Computed values

crystal & symmetry & system & experiment & method & remark & result \\
\hline
Au3InSn2 & I4/mmm & - & - & r²SCAN & - & CIELAB lightness L* 94; colour parameter a* -1; CIELAB yellow-blue coordinate b* 0.00; CIE 1976 a,b chroma 1 \\
V7P4 & C2/m & - & - & r²SCAN & - & plasma energy 2.42 eV; r.m.s. Fermi speed 1.97 ×10⁵ m/s; ρλ 17.6 ×10⁻¹⁶ Ω m²; minimum unscreened plasma frequency 2.15 eV; maximum plasma energy ħω_p 2.77 eV; ρλ along the most favorable axis 13.8 ×10⁻¹⁶ Ω m² \\
Ba3Cr2MoO9 & P63/mmc & (10-10) surface, ending in 2 O over Ba2Cr2O2 & - & r²SCAN+U & - & vertical relaxation of surface oxygen (negative towards the centre of the slab) -0.10 Å \\
V2Mo2S5Se3 & P1 & - & - & rVV10 & - & D(E) averaged from about 0.4 eV below to about 0.4 eV above E_F 0.607 states/eV per atom \\
ScCrCu2O4 & P2/m & in the unit cell of Cu2CrGaO4 & - & HSE & - & maximum local spin moment 2.852 Bohr magnetons \\
InGaP2(112) [zincblende (110)]/SiGe(110) heterojunction, coincidence cell 2 & - & - & - & r²SCAN+rVV10 with dielectric-dependent hybrid r²SCAN band edges & not checked against measurements & valence-band edge of the film above that of the substrate -0.71 eV; conduction-band edge of the film above that of the substrate 0.17 eV \\
In3Au5Ba2 & P-4m2 & - & - & r²SCAN & - & EFG V_zz (Ba) -1.11 ×10²¹ V/m²; Ba quadrupolar coupling magnitude 6.32 MHz; highest zero-field quadrupole resonance frequency of the Ba nuclei 3.16 MHz \\
gamma-copper(II) pyrovanadate & - & - & Cu2V2O7 (phase not stated): band gap 2.2 eV (sonication-assisted sol-gel sample) & G0W0@HSE06 & - & smallest same-spin direct gap from G0W0 on top of HSE06 4.32 eV; energy separation between spin-up and spin-down conduction band minima from one-shot GW on HSE06 0.00 eV; G0W0 quasiparticle band gap with an HSE06 starting point 4.23 eV; exchange splitting of the valence band maximum from G0W0 on top of HSE06 0.00 eV \\
ZnGeAs2(101) on MgSiAs2(101), coincidence cell 2 & - & - & - & r²SCAN+rVV10 & - & work of separation (WoS) 1.74 J m⁻²; smallest atom-to-atom distance between the two slabs 2.37 Å; potential step due to the interface dipole 0.45 eV \\
VNi5Zn4 & P4/mmm & - & - & r²SCAN & - & average QTAIM atomic volume of V 10.1 Å³; average QTAIM atomic volume of Ni 12.2 Å³; average QTAIM atomic volume of Zn 11.1 Å³ \\
V4MgO10 & P-1 & - & - & r²SCAN+U & - & density 3.40 g/cm3; energy above the convex hull of competing phases 52 meV per atom \\
Ru2CoScC & P4/mmm & - & - & r²SCAN & - & 2p orbital population per C atom (occupied states) 3.3; carbon 2p band centre (filled states only, Fermi level at zero) -5.69 eV \\